Simulation summary

## Tl2Co(H2P2O7)2·2H2O [P-1]
r²SCAN+U results
⟨μ_spin(Co)⟩ including induced moments: 3 Bohr magnetons

## rhombohedral AgNiSe2 [R-3m]
r2SCAN meta-GGA results
⟨μ_spin(Ni)⟩ including induced moments: 0.92 Bohr magnetons

## rhombohedral Tl2CoGeO6 [R3]
r²SCAN+U results
⟨μ_spin(Co)⟩ including induced moments: 3 Bohr magnetons

## rhombohedral Ag6ReBr12 [R-3]
r2SCAN meta-GGA results
⟨μ_spin(Re)⟩ including induced moments: 1.12 Bohr magnetons

## wilhelmkleinite (ZnFe2(AsO4)2(OH)2)
r²SCAN+U results
⟨μ_spin(Fe)⟩ including induced moments: 5 Bohr magnetons

## Ag2RuO4 [Pnma]
r2SCAN meta-GGA results
⟨μ_spin(Ru)⟩ including induced moments: 1.88 Bohr magnetons

## orthorhombic RbGdNiO3 [Cmcm]
r²SCAN+U results
⟨μ_spin(Gd)⟩ including induced moments: 7 Bohr magnetons
⟨μ_spin(Ni)⟩ including induced moments: 2 Bohr magnetons

## tetragonal MgZr2TiN [P4/mmm]
r2SCAN meta-GGA results
⟨μ_spin(Ti)⟩ including induced moments: 0.74 Bohr magnetons

## trigonal vanadium dibromide [P-3m1]
r²SCAN+U+rVV10 results
⟨μ_spin(V)⟩ including induced moments: 3 Bohr magnetons

## monoclinic Mn2FeI6 [C2/m]
r²SCAN+U+rVV10 results
⟨μ_spin(Mn)⟩ including induced moments: 5 Bohr magnetons
⟨μ_spin(Fe)⟩ including induced moments: 4 Bohr magnetons

## monoclinic Gd4VO4Se4 [C2/m]
r2SCAN meta-GGA results
⟨μ_spin(V)⟩ including induced moments: 1 Bohr magnetons

## TiCoCuGa [F-43m]
r2SCAN meta-GGA results
⟨μ_spin(Co)⟩ including induced moments: 1.14 Bohr magnetons

## orthorhombic Na5FeCl8 [Cmmm]
r²SCAN+U+rVV10 results
⟨μ_spin(Fe)⟩ including induced moments: 5 Bohr magnetons

## Zr4FePt [I422]
r2SCAN meta-GGA results
⟨μ_spin(Fe)⟩ including induced moments: 2.21 Bohr magnetons

## rhombohedral MnZrCl6 [R-3]
r²SCAN+U+rVV10 results
⟨μ_spin(Mn)⟩ including induced moments: 5 Bohr magnetons

## Fr2NiF5 [P4/mmm]
r²SCAN+U results
⟨μ_spin(Ni)⟩ including induced moments: 1 Bohr magnetons